DFT results

At the DFT-r2SCAN level, SrAg2TiF8 [P2/m] shows a principal EFG component Vzz at the Ag site of 10.5 ×10²¹ V/m², a (Vxx − Vyy)/Vzz at the Ag site of 0.00, a principal EFG component Vzz at the Sr site of -8.12 ×10²¹ V/m², a (Vxx − Vyy)/Vzz at the Sr site of 0.67, a modulus of the strontium nuclear quadrupole coupling e²Qq/h of 59.9 MHz and a highest ν_NQR(Sr) of 9.61 MHz.
According to r2SCAN+rVV10, Pt3Sn(111) on CdF2(111) (fluorite structure) (remark: this method failed a lab check: a work of adhesion's change between two substrates) has a W_sep of 0.70 J m-2, a work of adhesion Wad (at most 2γ_metal) of 0.70 J m-2 and an equilibrium contact angle of 126 deg.
According to DFT-r2SCAN, MgPdAg [Cm] has a volume-specific absorption cross-section σ_abs/V of a small sphere in H₂O (400–700 nm) of 28 μm²/μm³ and a volume-specific absorption cross-section σ_abs/V of a small sphere in H₂O (700–1350 nm) of 3.6 μm²/μm³.
At the DFT-r2SCAN level, MgGaAlSeS2Te [P1] (under biaxial strain of +1.6% in the (001) plane) shows a wavenumber of the lowest-lying optical phonon at the Brillouin zone centre (negative if imaginary) of 75.21 cm-1, an average ε∞ of 5.346 and a long-wavelength refractive index n∞ averaged over polarisation directions of 2.312.
According to DFT (LDA), LuScSi [I4/mmm] has an average DOS within approximately ±0.2 eV of the Fermi level of 1.230 states/eV per atom.
At the DFT-r2SCAN level, BaIn3Ge2 [C2/m] shows a reflectance at 450 nm of 61 %, a reflectance at 550 nm of 60 %, a reflectance at 633 nm of 59 % and a reflectance at 650 nm of 59 %.
According to DFT-r2SCAN, NiIr [C2/m] has a number of electrons in occupied 3d states per Ni atom of 8.8, a mean energy of the filled nickel 3d states measured from the Fermi level of -1.99 eV, a number of electrons in occupied 5d states per Ir atom of 7.9 and a mean energy of the filled iridium 5d states measured from the Fermi level of -4.00 eV.
At the SCAN+rVV10 level, ordered Ga0.5In0.5S0.5Se0.5 [R3m] (fixed ScInSSe cell) shows a computed lowest direct band-gap energy E_dir of 0.550 eV.
According to DFT-r2SCAN, Hf2Co3Ni [R-3m] has a shear modulus of 77.5 GPa, a Young's modulus of 203 GPa, a Poisson's ratio ν of 0.31, a ρ_calc of 12 g/cm3, an inverse volume compressibility of 174 GPa and a universal elastic anisotropy index of 0.25.
At the DFT-r2SCAN level, LaY2In [Immm] shows a principal EFG component Vzz at the In site of -0.86 ×10²¹ V/m², a (Vxx − Vyy)/Vzz at the In site of 0.76, a modulus of the indium nuclear quadrupole coupling e²Qq/h of 16.0 MHz and a highest ν_NQR(In) of 2.54 MHz.
At the DFT-r2SCAN level, LiRh3Ga2 [P-6m2] shows an E_form of -0.42 eV atom⁻¹.
At the DFT-r2SCAN level, MnFeAl [I4mm] shows a local magnetic moment on Mn of 3.39 μB, a local magnetic moment on Fe of 2.63 μB and a local magnetic moment on Al of -0.12 μB.
According to DFT-r2SCAN, ordered SrAg2In0.5Ga1.5 [P-4m2] (remark: metallic, and in good metals electrons carry most of the heat) has a ratio of bulk modulus to shear modulus of 2.76, a longitudinal sound velocity vL of 3.61 km s⁻¹, a transverse acoustic velocity of 1.78 km s⁻¹, an average acoustic velocity of 2.00 km s⁻¹, a θD of 210 K and a κ_min of 0.50 W m⁻¹ K⁻¹.
At the DFT-r2SCAN level, NbW3Be8 [P3m1] shows a DOS at EF of 0.27 per eV per atom.
At the DFT-r2SCAN level, Ba8In2Ge [C2/m] shows a (ρλ)_max (worst transport axis) of 131 ×10⁻¹⁶ Ω m² and a spin polarization P of the electric current of 97 %.
At the DFT-HSE06 level, Cu4AlGa2BS8 [C2] (under biaxial strain of -0.5% in the (001) plane) shows a computed energy gap of 2.83 eV.
According to r2SCAN+U, MnAl2AsO8 [Cmmm] has a L* of 45, a CIELAB a* of -2, a b* (CIELAB color) of -9 and a chroma in the CIE L*a*b* colour space of 10.
At the DFT-r2SCAN level, Na2PaTaN4 [P2/m] shows a number of electrons in occupied 2p states per N atom of 4.1 and a band center ε_2p − E_VBM of occupied N states of -2.75 eV.
According to DFT-r2SCAN, Pr3Co11B4 [P6/mmm] has an E_hull of 90 meV atom⁻¹, a ρ_calc of 8.32 g/cm3 and a non-4f contribution to the total magnetic moment of 9.7 μB per formula unit.
At the DFT-r2SCAN level, Ta2Nb5Sn [I4/mmm] shows a number of electrons in occupied 5d states per Ta atom of 3.9, a mean energy of the filled tantalum 5d states measured from the Fermi level of -1.76 eV, a number of electrons in occupied 4d states per Nb atom of 4.3, a mean energy of the filled niobium 4d states measured from the Fermi level of -1.77 eV, a number of electrons in occupied 5s states per Sn atom of 1.2 and a mean energy of the filled tin 5s states measured from the Fermi level of -8.33 eV.
At the DFT-r2SCAN level, olivine-type NaLuGeO4 shows a principal EFG component Vzz at the Na site of 1.32 ×10²¹ V/m², a (Vxx − Vyy)/Vzz at the Na site of 0.56, a modulus of the sodium nuclear quadrupole coupling e²Qq/h of 3.32 MHz, a highest ν_NQR(Na) of 1.75 MHz, a principal EFG component Vzz at the Lu site of 16.8 ×10²¹ V/m² and a (Vxx − Vyy)/Vzz at the Lu site of 0.60.
At the HSEsol level, FeCN2 [Cmcm] shows a maximum local spin moment of 3.526 μB.
At the r2SCAN+rVV10 level, CsCeHgTe3 [Cmcm] shows a magnitude of the Ce spin magnetic moment with spin-orbit coupling of 1.04 μB.
At the r2SCAN with HSE06 band edges level, Cl on O's site in ErPO4 [I41/amd] (remark: 4f levels left out) shows a charge-state transition level (+/−) referenced to the VBM of 4.51 eV and a charge-state transition level (+/−) under the CBM of 3.57 eV.